Cu2MgSiS4 (Pmn21), N replacing S (N_S), Wyck. 2a, frac. coords. 0 0.7 0.34, most defect-favoring growth limit by r2SCAN with HSE06 band edges (remark: further charges may be stable) → formation energy in the 0 charge state with the Fermi level at the valence band maximum 2.44 eV, formation energy in the -1 charge state with the Fermi level at the valence band maximum 3.21 eV
InGeO3 (P-31m), Cl replacing O (Cl_O), under the most favorable growth conditions for the defect by r2SCAN with HSE06 band edges → formation energy in the +1 charge state with the Fermi level at the valence band maximum -0.89 eV, formation energy in the 0 charge state with the Fermi level at the valence band maximum 1.80 eV, formation energy in the -1 charge state with the Fermi level at the valence band maximum 4.85 eV
Li4WO5 (P-1), Li vacancy, site 1f at 0.5 0 0.5, in the growth that favours it most by r2SCAN with HSE06 band edges → formation energy in the +1 charge state with the Fermi level at the valence band maximum 1.47 eV, formation energy in the 0 charge state with the Fermi level at the valence band maximum 1.90 eV, formation energy in the -1 charge state with the Fermi level at the valence band maximum 3.23 eV
SrAgP (P63/mmc), O replacing P (O_P), under the most favorable growth conditions for the defect by r2SCAN with HSE06 band edges → formation energy in the +1 charge state with the Fermi level at the valence band maximum 2.97 eV, formation energy in the 0 charge state with the Fermi level at the valence band maximum 3.23 eV, formation energy in the -1 charge state with the Fermi level at the valence band maximum 3.67 eV, formation energy in the -2 charge state with the Fermi level at the valence band maximum 4.63 eV, formation energy in the -3 charge state with the Fermi level at the valence band maximum 5.86 eV
α-SnSe (Pnma), N replacing Se (N_Se), under the most favorable growth conditions for the defect by r2SCAN+rVV10 with HSE06 band edges → formation energy in the +1 charge state with the Fermi level at the valence band maximum 3.36 eV, formation energy in the 0 charge state with the Fermi level at the valence band maximum 2.63 eV, formation energy in the -1 charge state with the Fermi level at the valence band maximum 2.64 eV
La4Si2O7Se3 (I41/amd), Se-on-O antisite defect (Se_O), 8e site, x = 0, y = 0.25, z = 0.14, in the growth limit that most favours the defect by r2SCAN with HSE06 band edges → formation energy in the 0 charge state with the Fermi level at the valence band maximum 1.67 eV, formation energy in the -1 charge state with the Fermi level at the valence band maximum 5.22 eV, formation energy in the -2 charge state with the Fermi level at the valence band maximum 7.87 eV
Si2ON2 (Cmc21), As replacing N (As_N), under the most favorable growth conditions for the defect by r2SCAN with HSE06 band edges (remark: further charges may be stable) → formation energy in the +3 charge state with the Fermi level at the valence band maximum 1.92 eV, formation energy in the +1 charge state with the Fermi level at the valence band maximum 2.03 eV, formation energy in the 0 charge state with the Fermi level at the valence band maximum 3.04 eV, formation energy in the -1 charge state with the Fermi level at the valence band maximum 9.10 eV, formation energy in the -2 charge state with the Fermi level at the valence band maximum 14.20 eV
Ca5MgTe6 (C2/m), Al replacing Mg (Al_Mg), under the most favorable growth conditions for the defect by r2SCAN+rVV10 with HSE06 band edges → formation energy in the +1 charge state with the Fermi level at the valence band maximum -0.21 eV, formation energy in the 0 charge state with the Fermi level at the valence band maximum 1.08 eV, formation energy in the -1 charge state with the Fermi level at the valence band maximum 2.75 eV
HoAl3(BO3)4 (R32), Si replacing Al (Si_Al), under the most favorable growth conditions for the defect by r2SCAN with HSE06 band edges → formation energy in the +1 charge state with the Fermi level at the valence band maximum -2.98 eV, formation energy in the 0 charge state with the Fermi level at the valence band maximum 3.33 eV, formation energy in the -1 charge state with the Fermi level at the valence band maximum 9.94 eV
K2Si2O5 (Cc), F replacing O (F_O), Wyck. 4a, frac. coords. 0.4 0.08 0.22, most defect-favoring growth limit by r2SCAN with HSE06 band edges → formation energy in the +1 charge state with the Fermi level at the valence band maximum -3.17 eV, formation energy in the -1 charge state with the Fermi level at the valence band maximum 6.52 eV
Ti2Ni2GaSb (I-42d), N replacing Sb (N_Sb), under the most favorable growth conditions for the defect by r2SCAN with HSE06 band edges (remark: further charges may be stable) → formation energy in the +2 charge state with the Fermi level at the valence band maximum 6.34 eV, formation energy in the 0 charge state with the Fermi level at the valence band maximum 6.09 eV, formation energy in the -1 charge state with the Fermi level at the valence band maximum 6.60 eV, formation energy in the -3 charge state with the Fermi level at the valence band maximum 8.21 eV, formation energy in the -4 charge state with the Fermi level at the valence band maximum 9.16 eV
KZr(HPO4)(PO4) (P2/c), interstitial K, in the growth that favours it most by r2SCAN with HSE06 band edges (remark: further charges may be stable) → formation energy in the +1 charge state with the Fermi level at the valence band maximum -2.36 eV, formation energy in the 0 charge state with the Fermi level at the valence band maximum 2.44 eV